Task: estimate the r2SCAN+U result for the (31-1) Mg2V3O8 surface [C2/m, #12] (O-terminated, with O and VO beneath, from the bulk band edges).
Answer: surface IP 5.55 eV

Q: What does TM give for Co4Ag3Al [Cm, #8]?
A: The net magnetization is 0.77 μB/atom.

Q: What does r2SCAN meta-GGA give for NiRu2Ir6 [C2/m, #12]?
A: The ⟨V_Bader⟩(Ni) is 9.9 Å^3, the ⟨V_Bader⟩(Ru) is 12.7 Å^3 and the ⟨V_Bader⟩(Ir) is 14.6 Å^3.

Q: What does r2SCAN+U give for the (110) surface of La2NiO4 [Cmce] (ending in half a plane of Ni over La, from the bulk band edges)?
A: The surface IP is 3.20 eV.

Task: estimate the r2SCAN meta-GGA result for MnHf2TaN5 [Cmcm, #63].
Answer: net magnetization 0.00 μB/atom

Q: What does r2SCAN with HSE06 band edges give for As-site C in BeGeAs2 [I-42d, #122]?
A: The ε(0/−1) − Ev is 0.04 eV and the Ec − ε(0/−1) is 1.26 eV.

Q: What does r2SCAN meta-GGA give for Y2Zr2N3 [R-3m]?
A: The shear modulus μ is 52 GPa and the Young's modulus E is 140 GPa.

Task: estimate the r2SCAN meta-GGA result for ScCo4Bi [F-43m] (elements: metals).
Answer: energy cost of the most favourable interchange of two atoms of different species 0.90 eV